DFT results

## Zr3RhPt2Zn2Al (space group No. 38)
r2SCAN meta-GGA results
unit cell volume: 311.4 Å³
number of atoms in the cell: 18
volume per atom: 17.30 Å³

## Bi3AsS2Se4 (space group No. 8)
HSE06+D3(BJ) results
unit cell volume: 503.3 Å³
number of atoms in the cell: 20
volume per atom: 25.17 Å³

## PbSbTeSeI (space group No. 62)
r2SCAN+rVV10 results
unit cell volume (Z = 4): 676.6 Å³
volume per atom: 33.83 Å³

## Sc4In3Ge (space group No. 25)
MACE-MPA-0 (machine-learned potential) results
unit cell volume (Z = 1): 184.1 Å³

## MoRhPt2 (space group I-4m2)
r2SCAN meta-GGA results
unit cell volume: 118.4 Å³
number of formula units Z: 2

## MnPt3O8 (space group No. 166)
HSE06 hybrid DFT results
unit cell volume (hexagonal axes): 464.4 Å³
number of formula units Z: 3
volume per atom: 12.90 Å³

## LuTiNbO6 (space group P1)
HSE06 hybrid DFT results
unit cell volume (9 atoms): 111.3 Å³

## MoWB (space group P4/mbm)
BLYP results
unit cell volume: 154.0 Å³
number of formula units Z: 4
volume per atom: 12.83 Å³

## C7H2BrF4NO (space group No. 2)
r2SCAN+rVV10 results
unit cell volume (32 atoms): 369.6 Å³

## Pd4Cd3Al (space group No. 139)
optPBE-vdW results
unit cell volume: 272.1 Å³
number of formula units Z: 2

## Ga12PoS11 (space group No. 1)
HSE06+D3 results
unit cell volume: 1570 Å³
number of atoms in the cell: 72

## Ta2NbWRu2 (space group No. 65)
PET-OMAD-S (machine-learned potential) results
unit cell volume (12 atoms): 189.9 Å³

## K2S (space group Fm-3m)
MACE-MPA-0 (machine-learned potential) results
unit cell volume (12 atoms): 419.0 Å³

## Ta6MnIn (space group No. 200)
r2SCAN meta-GGA results
unit cell volume: 142.5 Å³
number of formula units Z: 1

## Al3BN4 (space group Cm)
PET-MAD-S 1.6+D3(BJ) (machine-learned potential) results
unit cell volume (16 atoms): 146.8 Å³

## LiPdAl2 (space group No. 225)
MS0 results
unit cell volume: 221.2 Å³
number of atoms in the cell: 16

## ScNi4P2 (space group P42/mnm)
DFT-LDA results
unit cell volume (Z = 2): 161.3 Å³
volume per atom: 11.52 Å³

## MgHfCu2 (space group No. 225)
r2SCAN meta-GGA results
unit cell volume: 250.1 Å³
number of formula units Z: 4

## germanium(II) telluride (space group No. 194)
r2SCAN meta-GGA results
unit cell volume (Z = 2): 133.7 Å³
volume per atom: 33.43 Å³

## Cd3ZnTe4 (space group P-43m)
Stillinger-Weber (force field) results
unit cell volume: 260.2 Å³
number of formula units Z: 1
volume per atom: 32.52 Å³

## LiAgCl2 (space group R3m)
vdW-DF-cx results
unit cell volume (hexagonal axes): 286.6 Å³
number of formula units Z: 3

## SrScCoRuAg (space group No. 6)
r2SCAN meta-GGA results
unit cell volume (Z = 16): 1711 Å³
volume per atom: 21.39 Å³

## Cr2NCl (space group No. 156)
DFT (PBEsol) results
remark: doubtful
unit cell volume: 48.86 Å³
number of formula units Z: 1

## Ag5F6 (space group C2/m)
r2SCAN meta-GGA results
unit cell volume (Z = 2): 332.2 Å³
volume per atom: 15.10 Å³

## Ni9Pt2Sb (space group No. 164)
r2SCAN meta-GGA results
unit cell volume: 145.6 Å³
number of formula units Z: 1
volume per atom: 12.13 Å³

## Ti2VO4 (space group No. 43)
r2SCAN+U results
unit cell volume (56 atoms): 594.7 Å³

## TaW4 (space group I4/m)
PET-OMat-S (machine-learned potential) results
unit cell volume: 165.1 Å³
number of atoms in the cell: 10

## Li4FeF7 (space group F-43m)
PBE+U results
unit cell volume: 590.9 Å³
number of formula units Z: 4

## Zn2InNO2 (space group No. 36)
vdW-DF-cx results
unit cell volume: 318.4 Å³
number of formula units Z: 4
volume per atom: 13.27 Å³

## Hf3BN2 (space group Immm)
SOGGA results
unit cell volume: 143.8 Å³
number of formula units Z: 2

## MgZn3Te4 (space group No. 215)
DFT (PBE) results
unit cell volume: 245.9 Å³
number of formula units Z: 1

## Rb2TaNF4 (space group No. 99)
r2SCAN+rVV10 results
unit cell volume (Z = 1): 154.9 Å³